At the DFT-r2SCAN level, TbScSeS2 (space group Cmcm) shows a volume of the unit cell (20 atoms) of 438.4 Å³.
At the DFT-r2SCAN level, Hf4ZrC4 (space group I4/m) shows a volume of the unit cell (18 atoms) of 252.7 Å³ and a volume per atom of 14.04 Å³.
At the DFT-PBEsol level, PtPd2Ga (space group P4/mmm) shows a volume of the unit cell of 57.89 Å³ and a number of atoms in the cell of 4.
At the DFT-PBEsol level, A15 V3Ir (space group Pm-3n) shows a volume of the unit cell (8 atoms) of 106.4 Å³.
According to DFT-r2SCAN, Pt2ZnAl2Si (space group P-4m2) has a volume of the unit cell of 100.1 Å³ and a number of formula units Z of 1.
At the DFT-PBE level, TaMoW2CN3 (space group P3m1) shows a volume of the unit cell (Z = 1) of 83.80 Å³ and a volume per atom of 10.47 Å³.
At the r2SCAN+rVV10 level, Cs3Sc8Zr4O8N8 (space group Cm) shows a volume of the unit cell (Z = 2) of 874.2 Å³ and a volume per atom of 14.10 Å³.
According to DFT-r2SCAN, CaNiRuGa2 (space group I-4m2) has a volume of the unit cell (10 atoms) of 174.7 Å³.
At the DFT-r2SCAN level, Ba8Ni6N7 (space group C2/c) shows a volume of the unit cell (84 atoms) of 1814 Å³.
According to r2SCAN+D3(BJ), BAl3N2As2 (space group Cm) has a volume of the unit cell of 220.5 Å³ and a number of atoms in the cell of 16.
At the r2SCAN+rVV10 level, InSe2 (space group C2/m) shows a volume of the unit cell (Z = 4) of 313.3 Å³.
At the DFT-r2SCAN level, ScCl2 (space group Fm-3m) shows a volume of the unit cell (12 atoms) of 256.4 Å³ and a volume per atom of 21.37 Å³.